formula & space group & functional & remark & result \\
\hline
Sc2Pd2AgAu & Amm2 & DFT-HSE06 & - & volume of the conventional unit cell (Z = 2) 212.7 Å³ \\
HgPb4S5 & R-3m & DFT-r2SCAN & - & unit cell volume (hexagonal axes) 763.4 Å³; number of formula units Z 3 \\
LiRuZn2 & Fm-3m & DFT-PBE & - & cell volume V 218.9 Å³; number of atoms in the cell 16 \\
CsMoAsO6 & Ima2 & DFT-r2SCAN & - & cell volume V (36 atoms) 493.9 Å³ \\
CuP2 & P21/c & optB86b-vdW & - & unit cell volume (12 atoms) 193.1 Å³ \\
SrFe2P4O14 & P-1 & DFT-PBEsol & not the ground state & cell volume V (21 atoms) 258.0 Å³ \\
AlB2-type WB2 & P6/mmm & PET-MAD-S 1.6 (machine-learned potential) & - & cell volume V 26.21 Å³; number of formula units Z 1; volume per atom 8.738 Å³ \\
BaPdSeS & P2_1/m & optPBE-vdW & - & unit cell volume (Z = 2) 220.2 Å³ \\
Mg3PoSe2 & Cc & r2SCAN+rVV10 & - & volume of the conventional unit cell (Z = 4) 697.9 Å³ \\
Pb2HfTiO6 & P4/mmm & PBE+rVV10L & - & unit cell volume (10 atoms) 132.5 Å³ \\
YAgZnAs2 & P3m1 & DFT-HSE06 & - & cell volume V (5 atoms) 106.1 Å³ \\
Ni2Al5Se2 & R-3m & DFT-r2SCAN & - & unit cell volume (hexagonal axes, Z = 3) 500.3 Å³ \\
Sc2MgGa & P4/mmm & DFT-r2SCAN & - & cell volume 81.64 Å³; number of formula units Z 1 \\
AgHS & Aem2 & r2SCAN+D3(BJ) & - & cell volume V (Z = 4) 217.0 Å³; volume per atom 18.08 Å³ \\
Cs3NaBe2F8 & P-3m1 & DFT-r2SCAN & - & cell volume 239.4 Å³; number of atoms in the cell 14; volume per atom 17.10 Å³ \\
HgZn2Sb3 & Pbca & DFT-r2SCAN & - & unit cell volume (48 atoms) 1252 Å³ \\
C24H56BiI9N4 & P-1 & DFT-PBEsol & - & cell volume V 1175 Å³; number of atoms in the cell 94 \\
Heusler Ni2NbAl & - & DFT-r2SCAN & - & conventional cell volume (16 atoms) 210.4 Å³; volume per atom 13.15 Å³ \\
Pt2Co5Cu & Cmmm & EAM (force field) & - & unit cell volume (16 atoms) 189.9 Å³ \\
Li4Ti2SiGeO10 & P-4m2 & DFT-PBEsol & - & unit cell volume 187.3 Å³; number of formula units Z 1; volume per atom 10.40 Å³ \\
YMnSi & P4/nmm & PET-OMat-S (machine-learned potential) & - & unit-cell volume (Z = 2) 110.1 Å³ \\
AlPSiS & P3m1 & r2SCAN+D3(BJ) & - & cell volume V (4 atoms) 84.83 Å³ \\
Hg2Cd2S3Te & P4mm & MACE-MPA-0 (machine-learned potential) & - & unit cell volume 200.5 Å³; number of formula units Z 1 \\
Ni2InSb & Pmn2_1 & DFT-PBEsol & - & conventional cell volume 128.4 Å³; number of formula units Z 2; volume per atom 16.05 Å³ \\
tantalum nickel sulfide (Ta2NiS5) & Cmcm & vdW-DF-cx & - & cell volume 616.3 Å³; number of atoms in the cell 32 \\
Co3Mn3W2O12 & P1 & r2SCAN+U & - & unit cell volume (Z = 1) 222.8 Å³ \\
α-quartz SiO2 & P3221 & PET-OMAD-S (machine-learned potential) & - & cell volume V 116.0 Å³; number of atoms in the cell 9 \\
HfTiZr6Pd4 & I4mm & TM & - & unit cell volume (24 atoms) 460.4 Å³ \\
CoGa3 & P4_2/mnm & SevenNet-l3i5 (machine-learned potential) & - & unit-cell volume (16 atoms) 256.0 Å³ \\
Sn2Ge4Te3Se3 & Cm & DFT-PBEsol & - & volume of the unit cell 622.4 Å³; number of atoms in the cell 24 \\
cubic BAs & F-43m & GFN1-xTB (tight binding) & - & volume of the unit cell 104.5 Å³; number of formula units Z 4 \\
CuAlSb2P2 & C2 & MACE-MPA-0 (machine-learned potential) & - & unit-cell volume 260.0 Å³; number of formula units Z 2 \\